Computed values

Neptunium-237 Mössbauer spectra of CsNp3O9 (cesium neptunium oxide) (space group P-1, No. 2) was studied in r2SCAN meta-GGA, where its average isomer shift relative to NpAl2 equals -51 mm/s.